Computed values

crystal  symmetry  case  method  result  experiment
Ba₂BiPtO₆  No. 225  -  r²SCAN  mean field temperature 90 K; Curie Weiss temperature 90 K; magnon bandwidth 111 meV  -
SrPtAs  No. 194  -  PBEsol with spin–orbit coupling  plasma energy 4.6 eV; root mean square Fermi speed 0.55 ×10⁶ m/s; coupling weighted logarithmic mean phonon energy 9.8 meV; coupling weighted root mean square phonon energy 12 meV; lambda times mean square phonon energy 99 meV²; phonon energy below which half of lambda lies 8.8 meV  -
Na₂CdSiSe₄  No. 121  -  PBEsol+D4  lowest optical phonon at the zone centre (negative if imaginary) 55.81 cm⁻¹; mean electronic relative permittivity 6.637; long-wavelength refractive index (mean over directions) 2.576; birefringence (extraordinary less ordinary index) 0.361  -
SrMgSi  Pnma  -1% uniaxial strain along [100]  HSE06  volume 25.1 Å³ per atom  -
alpha-cristobalite GeO₂  -  -  r²SCAN  refractive indices for light polarised (across c) 1.669; refractive indices for light polarised (along c) 1.664  GeO2 (quartz type, P3121): refractive index 1.697 (single crystal, at 589 nm, in the basal plane); GeO2 (α-quartz type, P3121): refractive index 1.735 (along c)
Ca₂HfPt₇P₃  No. 119  -  r²SCAN  plasma frequency 2.87 eV; rms Fermi velocity 3.99 ×10⁵ m/s; resistivity times mean free path 26.4 ×10⁻¹⁶ Ω m²; lowest plasma frequency 2.09 eV; highest plasma frequency 3.19 eV; resistivity times mean free path along best axis 21.8 ×10⁻¹⁶ Ω m²  -
Rb₃In₂As₂  No. 71  (001) slab  r2SCAN+rVV10  surface energy 0.23 J/m²  -
Sc₄BiSe₂  No. 63  -  r²SCAN  resistivity times mean free path along worst axis 58.6 ×10⁻¹⁶ Ω m²  -
rhombohedral GeTe(112̄0) deposited on BeO(112̄0)  -  -  r2SCAN+rVV10  work of separation 0.26 J/m²; shortest distance across 3.19 Å; interface dipole -0.03 eV  -
CuFeV2O7  C2  -  r2SCAN+U  electrons per atom (filled shells, O 2p) 4.9; band centre from the valence band top (filled shells, O 2p) -4.70 eV  -
CsBaSbBr₆  No. 149  -  r²SCAN  mean electronic relative permittivity 2.966; long-wavelength refractive index (mean over directions) 1.722; birefringence (extraordinary less ordinary index) -0.102  -
Ti₃Al₇  No. 12  -  r²SCAN  shear modulus 87.2 GPa; Young's modulus 210 GPa; Poisson ratio 0.20; density 3.52 g/cm³; hydrostatic bulk modulus 117 GPa; universal anisotropy index 0.11  -